First-principles data

[r2SCAN] AuPb gate electrode on a-Al2O3 (remark: a learned potential made the glass; this method failed a lab check: effective work function on HfO₂): gate electrode EWF = 4.04 eV
[r²SCAN shifted to the HSE06 gap] Ag2F6SrZn [P21/c, No. 14]: threshold energy for direct absorption of 1 per micrometer = 4.77 eV, computed absorption onset energy minus bandgap = 0.86 eV, threshold energy for direct absorption of 10 per micrometer = 6.84 eV, direct-transition absorption coefficient α(589 nm) = 0.00 per μm, ideal solar cell efficiency for a 0.5 μm thick absorber with direct absorption only = 0.0 %
[EAM (force field)] MoPt4W [C2/m, No. 12]: volume per atom = 15.7 Å³ per atom
[r²SCAN+rVV10] C14H9F5N2O2 [P21, No. 4]: E_above_hull = 295 meV/atom, cohesive energy = 5.13 eV atom⁻¹, ρ_calc = 1.78 g/cm³
[r2SCAN] Nb2Pd9Zn [P4/mmm]: average net Bader charge per Nb atom = 1.52 e, average net Bader charge per Pd atom = -0.39 e, average net Bader charge per Zn atom = 0.51 e
[r²SCAN+U] Ca2O6ScU [P21/c, No. 14]: density of states effective mass for electrons = 2.0 m_e, N_C (300 K) = 6.9e+19 cm⁻³, splitting between the lowest CB and the next like-spin CB = 0.00 eV, absolute energy difference between the majority- and minority-spin conduction band edges = 0.18 eV, density-of-states mass m_d* for holes = 30 m_e, 300 K effective density of valence-band states N_V = 4.1e+21 cm⁻³
[HSE06 + SOC] Cu2S3Sr2 [C2/m, No. 12]: relaxation-time-normalized electrical conductivity of the undoped crystal along its most conductive axis at 900 K = 0.00011 ×10¹⁸ per Ω m s, undoped σ/τ along the second-best conducting axis at 900 K = 0.00011 ×10¹⁸ per Ω m s, σ/τ (no doping, third principal direction, T = 900 K) = 5.5e-05 ×10¹⁸ per Ω m s
[r2SCAN] H6IrLi3 [Pnma, No. 62]: electron effective mass m* = 0.52 m_e
[PBEsol] AsGa3InSb3 [Cm, No. 8], pressure: 3 GPa: lowest zone-center optical phonon frequency (negative if imaginary) = 39.60 cm⁻¹
[SevenNet-l3i5+D3(BJ) (machine-learned potential)] zirconium titanate (ZrTiO4) [C2/m, No. 12]: volume per atom = 13.2 Å³ per atom
[r2SCAN] MgO5SiTi [P1, No. 1]: bulk modulus K = 110 GPa
[r2SCAN] GaHf3 [Pm-3m, No. 221]: reflectance at 450 nm = 54 %, reflectance at 550 nm = 61 %, reflectance at 633 nm = 62 %, reflectance at 650 nm = 60 %
[r2SCAN] Ca3InP3 [Pnma, No. 62], calculated at 300 K: phonon frequency below which 50% of the heat is carried for a grain size of 100 nm = 60 cm⁻¹, phonon frequency below which 90% of the heat is carried for a grain size of 100 nm = 167 cm⁻¹
[r²SCAN+rVV10 with HSE06 band edges] vertical PbI2/WSeTe heterostructure of monolayers (remark: this method failed a lab check: barrier for holes): valence band step from PbI2 to WSeTe = 2.128 eV
[r²SCAN with HSE06 band edges] TiSi/Si(111) metal-semiconductor junction, with Ag segregated at the interface (remark: this method failed its lab check): E_c − E_F at the interface = 0.47 eV, E_F − E_v at the interface = 0.65 eV
[r²SCAN+rVV10] 1T-VS2 [P-3m1], neutral V vacancy, V-rich: ΔE_f = 4.53 eV
[PET-MAD-S 1.6+D3(BJ) (machine-learned potential)] HgMg3S3Te [P3m1, No. 156]: elastic stiffness constant C44 = 14.77 GPa, VRH Poisson's ratio = 0.355, longitudinal sound speed in the polycrystalline material = 4.265 km s⁻¹, v_t (polycrystal) = 2.022 km s⁻¹, Debye temperature from elastic constants = 229.8 K
[PET-OMat-S (machine-learned potential)] NSc2ZnZr [P4/mmm, No. 123] (remark: without LO-TO splitting): highest phonon wavenumber at q = 0 (without LO–TO splitting) = 541 cm⁻¹
[r²SCAN+rVV10] Ba2ZnS3 [Pnma]: E_form = -1.98 eV atom⁻¹
[r²SCAN+U shifted to the HSE06 gap] FeIrO6Sr [P312, No. 149]: computed absorption onset energy minus bandgap = 0.06 eV, threshold energy for direct absorption of 10 per micrometer = 1.88 eV, direct-transition absorption coefficient α(589 nm) = 25 per μm, ideal solar cell efficiency for a 0.5 μm thick absorber with direct absorption only = 25.4 %
[r²SCAN+rVV10] BiBr6CaK [P-31c, No. 163]: nearest-neighbour bond length d(Bi–Br) = 2.87 angstrom, nearest-neighbour bond length d(Ca–Br) = 2.88 angstrom, nearest-neighbour bond length d(K–Br) = 3.24 angstrom
[r²SCAN with HSE06 band edges] Rh/ZnSe(001) metal-semiconductor junction (remark: this method failed a lab check: a barrier's change between two contacts on one III–V crystal; this method failed a lab check: a barrier's change between two nitrides or other such compounds on Si or Ge): E_c − E_F at the interface = 1.70 eV, E_F − E_v at the interface = 0.593 eV
[r2SCAN] tungsten tetraboride (WB4) [P63/mmc, No. 194]: EFG tensor eigenvalue V_zz for W = -14.6 ×10²¹ V/m², η of the EFG at W = 0.00
[r2SCAN] Y3Co3Al [Cmcm], (010) surface, ending in 2 Y over Co: out-of-plane displacement of outer yttrium atoms (positive away from the slab centre) = -0.25 angstrom